First-principles data

tetragonal digallium pentatelluride (I4/m) | r²SCAN | conventional cell volume (Z = 2): 459.2 Å³
monoclinic RbTlHg2Br6 (C2/c) | r2SCAN+rVV10 | volume of the conventional unit cell (Z = 4): 1404 Å³